Simulation summary

DFT-r2SCAN gives La2InSi2 in P4/mbm a Si–Si nearest-neighbor distance of 2.36 Å, a shortest In–Si distance of 3.07 Å and a shortest La–Si distance of 3.16 Å.
DFT-r2SCAN gives Zr3Au2Zn7 in R-3m a Zn–Zn nearest-neighbor distance of 2.54 Å, a shortest Au–Zn distance of 2.65 Å, a shortest Zr–Zn distance of 2.99 Å and a shortest Zr–Au distance of 3.00 Å.